First-principles data

Formula; Space group; Functional; Remark; Result
hexagonal GaCoMoC; #187; GGA-PBEsol; -; "arithmetic mean of the Voigt and Reuss shear moduli 97.56 GPa; VRH-averaged elastic modulus E 253.4 GPa; E − E(P3̄m1) 12.67 meV/atom; Hill-averaged Poisson ratio 0.298; polycrystalline longitudinal elastic wave velocity vl 6.341 km/s; transverse elastic wave velocity in the polycrystal 3.399 km/s"
triclinic TaRbOIBr₃; #1; rVV10; -; "arithmetic mean of the Voigt and Reuss shear moduli 12.39 GPa; VRH-averaged elastic modulus E 30.35 GPa; highest zone-center phonon frequency of the computed cell 463.4 1/cm; energy of mixing ΔE_mix (reference states: RbTaOBr₄ and RbTaOI₄, both in space group C2) 7.324 meV/atom; Hill-averaged Poisson ratio 0.225"
Ti3Cr2; R-3m; MACE-MPA-0 (machine-learned potential); -; "arithmetic mean of the Voigt and Reuss shear moduli 45.81 GPa; VRH-averaged elastic modulus E 123.2 GPa; second-order elastic constant C11 197.2 GPa; second-order elastic constant C12 97.97 GPa; second-order elastic constant C13 99.54 GPa; second-order elastic constant C33 200.3 GPa"
orthorhombic CuRb₂BrCl₂I; #38; PET-OMat-S (machine-learned potential); not the ground state; "arithmetic mean of the Voigt and Reuss shear moduli 5.43 GPa; VRH-averaged elastic modulus E 13.67 GPa; Hill-averaged Poisson ratio 0.258; polycrystalline longitudinal elastic wave velocity vl 2.270 km/s; transverse elastic wave velocity in the polycrystal 1.296 km/s; Debye temperature ΘD from the average sound velocity 128.0 K"
tetragonal NaPoS₂; #141; PET-MAD-S 1.6 (machine-learned potential); -; "arithmetic mean of the Voigt and Reuss shear moduli 23.23 GPa; VRH-averaged elastic modulus E 60.16 GPa; second-order elastic constant C11 119.6 GPa; second-order elastic constant C12 31.16 GPa; second-order elastic constant C13 13.83 GPa; second-order elastic constant C33 90.90 GPa"